First-principles data

compound, space group, functional, result
rhombohedral Mg2Hg2S3Se, "R3m, No. 160", PET-OMat-S (machine-learned potential), formation enthalpy -0.75 eV per atom
tetragonal Pt2AlSi3, "P-4m2, No. 115", r²SCAN, cell volume per atom 16.0 Å³ per atom
tetragonal Ca2MgCu3Sn4, "P-4m2, No. 115", r²SCAN, shear modulus 25.2 GPa; E-modulus 66.9 GPa; lateral contraction ratio ν 0.32; density 5.80 g/cc; modulus of hydrostatic compression 62.8 GPa; elastic anisotropy index Aᵁ 0.41
tetragonal BaCuIn2Ge, "I4mm, No. 107", r²SCAN, cell volume per atom 24.4 Å³ per atom
monoclinic Ag2PtMoTe6, "P21/m, No. 11", r²SCAN+rVV10, formation enthalpy -0.11 eV per atom
orthorhombic Ca3Ga4O9, "Cmm2, No. 35", r²SCAN, density 4.24 g/cc; decomposition energy ΔEd (compound minus competing phases) -5 meV atom⁻¹; E_coh 5.27 eV per atom
GdAcV2O8, I-4m2, r²SCAN, CBM effective mass 1.20 m_0
"cubic ZnAl2O4(100)/cubic SiGe(110), fit 2", -, r²SCAN+rVV10, work of separation W_sep 2.21 J/m^2; minimum atom–atom distance between film and substrate 1.74 Å; interface dipole barrier -0.102 eV